DFT results

According to PBEsol, harmonic, tetragonal Li2 P2 Rh1 (space group P4/mbm, #127) has a ratio of the lowest phonon gap's upper edge to its lower (1 if there is no gap) by PBEsol of 1.03, a zero-point energy by PBEsol of 52.2 meV per atom and a vibrational entropy at 298 K by PBEsol of 110.5 J/(mol K). At the PBEsol, harmonic level, hexagonal Bi1 Nb1 S2 (space group P63/mmc, #194) (at: M) shows a ratio of the lowest phonon gap's upper edge to its lower (1 if there is no gap) by PBEsol of 1.29, a zero-point energy by PBEsol of 40.4 meV per atom, a vibrational entropy at 298 K by PBEsol of 126.0 J/(mol K) and a lowest phonon at M (negative if imaginary) by PBEsol of 37 cm⁻¹. At the PBEsol, harmonic level, orthorhombic K2 Pd3 Se4 (space group Fmmm, #69) shows a ratio of the lowest phonon gap's upper edge to its lower (1 if there is no gap) by PBEsol of 1.2, a zero-point energy by PBEsol of 24.4 meV per atom and a vibrational entropy at 298 K by PBEsol of 371.7 J/(mol K). At the PBEsol, harmonic level, ZrIrSb (space group F-43m) (element: Sb) shows a ratio of the lowest phonon gap's upper edge to its lower (1 if there is no gap) by PBEsol of 1.07, a zero-point energy by PBEsol of 29.7 meV per atom, a vibrational entropy at 298 K by PBEsol of 101.1 J/(mol K), a mean frequency of Sb's vibrations by PBEsol of 156 cm⁻¹, a mean force constant of Sb by PBEsol of 188 N/m and a root-mean-square displacement of Sb along one axis at 0 K by PBEsol of 0.0315 Å. According to PBEsol, harmonic, rhombohedral Be1 N2 Th1 (space group R-3m, #166) has a ratio of the lowest phonon gap's upper edge to its lower (1 if there is no gap) by PBEsol of 1.25, a zero-point energy by PBEsol of 75.7 meV per atom, a vibrational entropy at 298 K by PBEsol of 80.0 J/(mol K) and a harmonic heat capacity at 298 K by PBEsol of 73.2 J/(mol K). At the PBEsol, harmonic level, BaMo2As2 (space group Immm) shows a ratio of the lowest phonon gap's upper edge to its lower (1 if there is no gap) by PBEsol of 1, a zero-point energy by PBEsol of 30.7 meV per atom, a vibrational entropy at 298 K by PBEsol of 172.5 J/(mol K) and a harmonic heat capacity at 298 K by PBEsol of 117.0 J/(mol K). At the PBEsol, harmonic level, trigonal Fr1 Mo3 O8 (space group P-3m1, #164) shows a ratio of the lowest phonon gap's upper edge to its lower (1 if there is no gap) by PBEsol of 1.92, a zero-point energy by PBEsol of 62.9 meV per atom and a vibrational entropy at 298 K by PBEsol of 313 J/(mol K). At the PBEsol, harmonic level, KPtGa2 (space group R-3m) (element: K) shows a ratio of the lowest phonon gap's upper edge to its lower (1 if there is no gap) by PBEsol of 1, a zero-point energy by PBEsol of 22.9 meV per atom, a vibrational entropy at 298 K by PBEsol of 167.2 J/(mol K), a mean frequency of K's vibrations by PBEsol of 96 cm⁻¹, a mean force constant of K by PBEsol of 23 N/m and a root-mean-square displacement of K along one axis at 0 K by PBEsol of 0.0699 Å. According to PBEsol, harmonic, tetragonal Si2 Tc2 Th1 (space group I4/mmm, #139) (element: Tc) has a ratio of the lowest phonon gap's upper edge to its lower (1 if there is no gap) by PBEsol of 1.4, a zero-point energy by PBEsol of 40.2 meV per atom, a vibrational entropy at 298 K by PBEsol of 153.0 J/(mol K), a mean frequency of Tc's vibrations by PBEsol of 172 cm⁻¹, a mean force constant of Tc by PBEsol of 216 N/m and a root-mean-square displacement of Tc along one axis at 0 K by PBEsol of 0.0358 Å. Experimentally, CoF2 (P42/mnm) has a standard entropy of 82.4 J/(mol K) (298 K) and a heat capacity of 68.78 J/(mol K) (rutile, 298 K). At the PBEsol, harmonic level, rutile-type CoF2 shows a ratio of the lowest phonon gap's upper edge to its lower (1 if there is no gap) by PBEsol of 1, a zero-point energy by PBEsol of 47.1 meV per atom, a vibrational entropy at 298 K by PBEsol of 73.5 J/(mol K) and a harmonic heat capacity at 298 K by PBEsol of 65.1 J/(mol K). At the PBEsol, harmonic level, tetragonal Ru1 Sb1 Tc1 Ti1 (space group P4/nmm, #129) (element: Sb) shows a ratio of the lowest phonon gap's upper edge to its lower (1 if there is no gap) by PBEsol of 1, a zero-point energy by PBEsol of 35.7 meV per atom, a vibrational entropy at 298 K by PBEsol of 116.0 J/(mol K), a mean frequency of Sb's vibrations by PBEsol of 171 cm⁻¹, a mean force constant of Sb by PBEsol of 233 N/m and a root-mean-square displacement of Sb along one axis at 0 K by PBEsol of 0.0302 Å. According to PBEsol, harmonic, tetragonal Si1 Tc1 Y1 (space group P4/nmm, #129) (element: Y) has a ratio of the lowest phonon gap's upper edge to its lower (1 if there is no gap) by PBEsol of 1.39, a zero-point energy by PBEsol of 37.1 meV per atom, a vibrational entropy at 298 K by PBEsol of 92.1 J/(mol K), a mean frequency of Y's vibrations by PBEsol of 122 cm⁻¹, a mean force constant of Y by PBEsol of 87 N/m and a root-mean-square displacement of Y along one axis at 0 K by PBEsol of 0.0419 Å. According to PBEsol, harmonic, NaCl-type ScSe (at: L) has a ratio of the lowest phonon gap's upper edge to its lower (1 if there is no gap) by PBEsol of 1, a zero-point energy by PBEsol of 29.6 meV per atom, a vibrational entropy at 298 K by PBEsol of 69.6 J/(mol K) and a lowest phonon at L (negative if imaginary) by PBEsol of 76 cm⁻¹. At the PBEsol, harmonic level, tetragonal Ba1 In1 Li1 Sb2 (space group I-4m2, #119) (element: Ba) shows a ratio of the lowest phonon gap's upper edge to its lower (1 if there is no gap) by PBEsol of 1.67, a zero-point energy by PBEsol of 23.1 meV per atom, a vibrational entropy at 298 K by PBEsol of 219.5 J/(mol K), a mean frequency of Ba's vibrations by PBEsol of 62 cm⁻¹, a mean force constant of Ba by PBEsol of 34 N/m and a root-mean-square displacement of Ba along one axis at 0 K by PBEsol of 0.0474 Å. At the PBEsol, harmonic level, CsInSn2S6 (space group P-31m) shows a ratio of the lowest phonon gap's upper edge to its lower (1 if there is no gap) by PBEsol of 1, a zero-point energy by PBEsol of 33.8 meV per atom and a vibrational entropy at 298 K by PBEsol of 344 J/(mol K). According to PBEsol, harmonic, ThAl2 (space group P6/mmm) has a ratio of the lowest phonon gap's upper edge to its lower (1 if there is no gap) by PBEsol of 1.3, a zero-point energy by PBEsol of 37.5 meV per atom and a vibrational entropy at 298 K by PBEsol of 93.3 J/(mol K). At the PBEsol, harmonic level, Li2IrGe (space group F-43m) shows a ratio of the lowest phonon gap's upper edge to its lower (1 if there is no gap) by PBEsol of 1.29, a zero-point energy by PBEsol of 48.4 meV per atom and a vibrational entropy at 298 K by PBEsol of 106.4 J/(mol K). At the PBEsol, harmonic level, rhombohedral C2 Ga1 Nb3 (space group R3m, #160) shows a ratio of the lowest phonon gap's upper edge to its lower (1 if there is no gap) by PBEsol of 1.9, a zero-point energy by PBEsol of 62.9 meV per atom and a vibrational entropy at 298 K by PBEsol of 125.4 J/(mol K). According to PBEsol, harmonic, tetragonal As4 Ca1 Na1 Ni4 (space group P4/nmm, #129) (element: Ni) has a ratio of the lowest phonon gap's upper edge to its lower (1 if there is no gap) by PBEsol of 1, a zero-point energy by PBEsol of 31.0 meV per atom, a vibrational entropy at 298 K by PBEsol of 338 J/(mol K), a harmonic heat capacity at 298 K by PBEsol of 235 J/(mol K), a mean frequency of Ni's vibrations by PBEsol of 161 cm⁻¹ and a root-mean-square displacement of Ni along one axis at 298 K by PBEsol of 0.110 Å. At the PBEsol, harmonic level, cubic Cs2 I6 Ne1 Pd1 (space group Fm-3m, #225) (element: Cs) shows a ratio of the lowest phonon gap's upper edge to its lower (1 if there is no gap) by PBEsol of 1.17, a zero-point energy by PBEsol of 14.4 meV per atom, a vibrational entropy at 298 K by PBEsol of 572 J/(mol K), a harmonic heat capacity at 298 K by PBEsol of 245 J/(mol K), a mean frequency of Cs's vibrations by PBEsol of 36 cm⁻¹ and a root-mean-square displacement of Cs along one axis at 298 K by PBEsol of 0.244 Å. According to PBEsol, harmonic, hexagonal Bi1 Y1 (space group P63/mmc, #194) (element: Y) has a ratio of the lowest phonon gap's upper edge to its lower (1 if there is no gap) by PBEsol of 1.09, a zero-point energy by PBEsol of 19.3 meV per atom, a vibrational entropy at 298 K by PBEsol of 89.0 J/(mol K), a mean frequency of Y's vibrations by PBEsol of 126 cm⁻¹, a mean force constant of Y by PBEsol of 89 N/m and a root-mean-square displacement of Y along one axis at 0 K by PBEsol of 0.0413 Å. According to PBEsol, harmonic, tetragonal Ag1 Li3 Te2 (space group P-4m2, #115) (element: Ag) has a ratio of the lowest phonon gap's upper edge to its lower (1 if there is no gap) by PBEsol of 1.76, a zero-point energy by PBEsol of 33.2 meV per atom, a vibrational entropy at 298 K by PBEsol of 213.6 J/(mol K), a harmonic heat capacity at 298 K by PBEsol of 138.0 J/(mol K), a mean frequency of Ag's vibrations by PBEsol of 71 cm⁻¹ and a root-mean-square displacement of Ag along one axis at 298 K by PBEsol of 0.158 Å. According to PBEsol, harmonic, rhombohedral Ga1 Na1 O2 (space group R-3m, #166) has a ratio of the lowest phonon gap's upper edge to its lower (1 if there is no gap) by PBEsol of 1, a zero-point energy by PBEsol of 60.8 meV per atom, a vibrational entropy at 298 K by PBEsol of 75.6 J/(mol K) and a harmonic heat capacity at 298 K by PBEsol of 80.0 J/(mol K). According to PBEsol, harmonic, shandite-type Ni3Tl2S2 (element: Ni) has a ratio of the lowest phonon gap's upper edge to its lower (1 if there is no gap) by PBEsol of 1.32, a zero-point energy by PBEsol of 32.9 meV per atom, a vibrational entropy at 298 K by PBEsol of 249.9 J/(mol K), a harmonic heat capacity at 298 K by PBEsol of 161.0 J/(mol K), a mean frequency of Ni's vibrations by PBEsol of 171 cm⁻¹ and a root-mean-square displacement of Ni along one axis at 298 K by PBEsol of 0.099 Å.